DFT results

* Sr<sub>3</sub>InGa (space group #63): r2SCAN log moment slope with log volume 2.40
* Ti<sub>4</sub>IrCo (space group #123), shear strain of +3.6% between the [100] and [001] directions: r2SCAN (remark: doubtful) largest spin moment on one atom 1.098 μB
* MoIr<sub>2</sub> (space group #71): r2SCAN, for the best-conducting or the mean polarisation energy of the lowest plasmon for the best-conducting or the mean polarisation 13.38 eV
* MgScTiS<sub>4</sub> (space group #74), tin atom occupying a titanium lattice site (SnTi), 1 out of 4: PBEsol density of states within about 0.4 eV of the Fermi level 0.393 states/eV per atom, spin polarisation near the Fermi level 44.99 %, net spin moment of the cell 2.068 μB, largest spin moment on one atom 0.682 μB
* MnCo<sub>5</sub> (space group #65): mBEEF density of states within about 0.2 eV of the Fermi level 0.619 states/eV per atom, spin polarisation near the Fermi level -48.34 %, largest spin moment on one atom 3.382 μB
* TiP contact to ZnO(0001): r2SCAN interface energy -1.49 J/m²
* Mg<sub>5</sub>Ag<sub>3</sub> (space group #140): r2SCAN formation energy -0.2 eV/atom
* BeSeO<sub>3</sub> (space group #61): r2SCAN hole mass (along a) 2.4 m_e, hole mass (along b) 4.0 m_e, hole mass (along c) 4.0 m_e
* delafossite InAgO2 (space group R-3m), +3.38% shear strain between [1-100] and [11-20]: HSE06 mean distance to the nearest neighbour 2.104 Å, shortest distance from Ag to its first shell of neighbours 2.083 Å, longest distance from Ag to its first shell of neighbours 2.083 Å
* In<sub>2</sub>GaAlP<sub>4</sub> (space group #82): r2SCAN lowest optical phonon at the zone centre (negative if imaginary) 84.28 cm⁻¹, mean lattice thermal conductivity at 300 K 32.21 W/(m K), lattice thermal conductivity across the c axis at 300 K 32.78 W/(m K), lattice thermal conductivity along the c axis at 300 K 31.08 W/(m K), mean lattice thermal conductivity at 300 K with a single isotope of each element 32.45 W/(m K)
* Ir<sub>0.75</sub>V<sub>0.25</sub>O<sub>2</sub> (space group #136), randomly mixed alloy: r2SCAN+U mean nearest neighbour distances (V–O) 1.95 Å, mean nearest neighbour distances (Ir–O) 1.98 Å
* Ca2NiF6 (space group P42/mnm): r2SCAN+U elastic constant (C11) 101 GPa, elastic constant (C12) 79.8 GPa, elastic constant (C13) 65.3 GPa, elastic constant (C33) 159 GPa, elastic constant (C44) 23.8 GPa, elastic constant (C66) 77.3 GPa